Calculated properties

We ran PBEsol on Cs2NiF6 (Fm-3m) and found that its volume is 19.1 Å³/atom. We ran HSE06 on Ti2Pt2SnGe (Pm) and found that its theoretical band gap is 1.41 eV. We ran HSE06 on SrCo2O4 (P2_1/m) and found that its theoretical band gap is 2.71 eV. We ran r2SCAN on Nb3MoRu (Cmcm) and found that its mean interband ε2 from 800 to 2500 nm is 46. We ran r2SCAN on TiPSe (Immm) and found that its elastic constant (C11) is 197 GPa, its elastic constant (C12) is 39.2 GPa, its elastic constant (C13) is 76.8 GPa, its elastic constant (C22) is 321 GPa, its elastic constant (C23) is 58.6 GPa and its elastic constant (C33) is 209 GPa. We ran PBEsol on InGa5Sb6 (R3) and found that its formation energy is -0.10 eV/atom. When Ta4C2PS (P-6m2) is calculated with r2SCAN, the resistivity times mean free path along worst axis is 26.7 ×10⁻¹⁶ Ω m². We ran r2SCAN on Hf3As (C2/c) and found that its colour CIELAB (L*) is 76, its colour CIELAB (a*) is 1, its colour CIELAB (b*) is 3 and its colour CIELAB (C*) is 3. When Ag2Au8Ge (P4/mmm) is calculated with r2SCAN, the volume is 18.0 Å³/atom. When Si0.48B0.3Al0.22O0.963N0.518 glass is calculated with r2SCAN (remark: a learned potential made the glass), the static dielectric constant is 5.953. We ran r2SCAN on Sr2GaNbO6 (I4/m) and found that its static dielectric constant is 29.8. We ran r2SCAN+rVV10 on LaFe (R-3m) and found that its largest spin moment within a sphere is 2.55 μB. We ran r2SCAN+D3 on Ga15Ge20As16Se28.4S20.6 glass (at.%) (remark: a learned potential made the glass) and found that its formation energy is -0.284 eV/atom. We ran r2SCAN on a (2 1 1) slab of LiMg4RhF12 (I4_1md) (remark: may be polar) and found that its surface energy is 0.87 J/m2. We ran r2SCAN on RbYP2O7 (P2_1/c) and found that its theoretical band gap is 5.80 eV. When KMgCoCl6 (P312) is calculated with r2SCAN+U+rVV10, the field gradient Vzz (K) is -1.56 ×10²¹ V/m², the field gradient's asymmetry (K) is 0.01, the quadrupole coupling size (K) is 2.27 MHz, the highest NQR line (K) is 1.14 MHz, the field gradient Vzz (Mg) is 0.39 ×10²¹ V/m² and the field gradient's asymmetry (Mg) is 0.01.